First-principles data

compound, space group, functional, result
monoclinic K3La(PO4)2, P2_1/m, r2SCAN+rVV10, unit cell volume (Z = 2) 400.7 Å³
monoclinic In8Se5S3, Cm, PET-OMAD-S+D3(BJ) (machine-learned potential), unit cell volume (32 atoms) 842.8 Å³